DFT results

Task: estimate the GGA-PBE result for WMoN2 in Pnnm.
Answer: unit-cell volume 81.24 Å³ and number of formula units Z 2

Task: estimate the r²SCAN result for Ni (nickel) in P4_132.
Answer: unit cell volume 215.2 Å³ and number of atoms in the cell 20

Q: What does r²SCAN give for MgAg5 in C2/m?
A: The unit cell volume (12 atoms) is 208.8 Å³.

Task: estimate the MACE-MPA-0 (machine-learned potential) result for In3Ga2PSb4 in R3m.
Answer: unit-cell volume (hexagonal axes) 944.2 Å³ and number of formula units Z 3

Task: estimate the PET-OMat-S (machine-learned potential) result for SrMg3SnN4 in Cm.
Answer: volume of the unit cell 261.5 Å³, number of formula units Z 2 and volume per atom 14.53 Å³

Task: estimate the LAK result for SnGeSi2O8 in Immm.
Answer: cell volume V 224.3 Å³ and number of formula units Z 2

Q: What does GGA-PBE give for Cs2Rb7I9 in Fmmm?
A: The conventional cell volume (72 atoms) is 6116 Å³.

Task: estimate the MACE-MPA-0 (machine-learned potential) result for FeRh2Al8 in Immm (remark: not the ground state).
Answer: volume of the unit cell (22 atoms) 319.6 Å³ and volume per atom 14.53 Å³

Task: estimate the r²SCAN result for K2Sc6Se6S3 in P6_3/mcm.
Answer: unit cell volume (Z = 2) 822.1 Å³

Q: What does GGA-PBEsol give for GaSb (gallium antimonide) in P4/mmm?
A: The volume of the unit cell is 45.88 Å³ and the number of atoms in the cell is 2.

Task: estimate the rigid-ion Morse (force field) result for Mg2ZrSnO6 in I4/m.
Answer: conventional cell volume (Z = 2) 247.8 Å³ and volume per atom 12.39 Å³

Task: estimate the PET-OMat-S (machine-learned potential) result for TlSrSCl in R3m.
Answer: volume of the unit cell (hexagonal axes, Z = 3) 389.9 Å³ and volume per atom 32.49 Å³

Q: What does r²SCAN+U give for Ca7BeMn8Te8O48 in P3?
A: The cell volume V is 891.4 Å³ and the number of atoms in the cell is 72.

Q: What does GGA-PBEsol give for InBi2 in P6/mmm?
A: The volume of the conventional unit cell (Z = 1) is 89.64 Å³.

Q: What does HSE give for TaPt2Ag in P4/mmm?
A: The unit cell volume (4 atoms) is 65.19 Å³ and the volume per atom is 16.30 Å³.

Task: estimate the PET-OMat-S (machine-learned potential) result for NbSi4C5 in P3m1.
Answer: cell volume V 112.7 Å³ and number of atoms in the cell 10

Q: What does MACE-MPA-0 (machine-learned potential) give for GaAlO3 in R3m?
A: The unit cell volume (hexagonal axes, 30 atoms) is 298.5 Å³ and the volume per atom is 9.951 Å³.

Q: What does GGA-PBE give for TiWRu3Ni3 in Pmm2?
A: The cell volume V (8 atoms) is 105.2 Å³.

Task: estimate the spline MEAM (force field) result for Si in Ia-3.
Answer: unit cell volume (16 atoms) 272.5 Å³

Task: estimate the r²SCAN result for Cs4Au3F13 in C2.
Answer: cell volume V (40 atoms) 828.0 Å³ and volume per atom 20.70 Å³

Task: estimate the PW91 result for ZrSi in Pm-3m.
Answer: volume of the conventional unit cell (2 atoms) 36.46 Å³ and volume per atom 18.23 Å³

Task: estimate the BLYP result for CdPbSnSe3 in P3m1.
Answer: cell volume V 176.4 Å³, number of formula units Z 1 and volume per atom 29.41 Å³

Q: What does r²SCAN give for Sr2Ir in Fm-3m?
A: The cell volume V is 377.1 Å³ and the number of formula units Z is 4.

Task: estimate the GFN1-xTB (tight binding) result for AlB7N8 in P3m1.
Answer: cell volume V 104.6 Å³ and number of atoms in the cell 16